Computed values

| Formula | Space group | Functional | Density [g/cm³] | Cohesive energy [eV/atom] | States at Fermi level [per eV per atom] |
|---|---|---|---|---|---|
| Pt3Zr3Sc2 | P63/mcm, no. 193 | DFT (r2SCAN) | 10.08 | 6.24 | 0.806 |